DFT results

Rb2PuO4 (I4/mmm) by r²SCAN+U -> unit cell volume (Z = 2) 260.8 Å³
LiYAsH (P-6m2) by DFT (r2SCAN) -> unit cell volume 58.08 Å³, number of formula units Z 1
CsCl-type MgY by DFT (r2SCAN) -> unit cell volume 55.55 Å³, number of formula units Z 1, volume per atom 27.78 Å³
Ni3Sn (P63/mmc) by PET-OMat-S (machine-learned potential) -> unit cell volume (Z = 2) 103.2 Å³
ordered TaMn2Ge0.5Si0.5 (P4/mmm) by DFT (PBEsol) -> unit cell volume (8 atoms) 101.2 Å³
W2Rh3Zn (P4/mmm) by MS2 -> unit cell volume 83.68 Å³, number of formula units Z 1, volume per atom 13.95 Å³
AcCuSi3 (I4mm) by DFT (r2SCAN) -> unit cell volume 188.2 Å³, number of atoms in the cell 10
MgNi2Si3 (I4/mmm) by DFT (r2SCAN) -> unit cell volume 340.3 Å³, number of formula units Z 4
B2 ScAg (Pm-3m) by DFT-LDA -> unit cell volume 37.19 Å³, number of atoms in the cell 2, volume per atom 18.60 Å³
Rb6CuZnNb3Te12 (P-1) by r²SCAN+rVV10 -> unit cell volume 1760 Å³, number of formula units Z 2
CaAu2GaAl (I-4m2) by DFT (PBEsol) -> unit cell volume (Z = 2) 199.4 Å³
orthorhombic Ruddlesden–Popper La-4310 (Cmce) by BEEF-vdW -> unit cell volume (68 atoms) 854.1 Å³, volume per atom 12.56 Å³
Ag5Al2 (P-1) by DFT (r2SCAN) -> unit cell volume (7 atoms) 116.2 Å³
CaIrIn (Pnma) by MACE-MPA-0 (machine-learned potential) -> unit cell volume (Z = 4) 269.3 Å³
beta-elemental tin by DFT (PBEsol) -> unit cell volume 107.5 Å³, number of atoms in the cell 4
NaAgO (I4/mmm) by PET-OMat-S (machine-learned potential) -> unit cell volume 428.0 Å³, number of formula units Z 8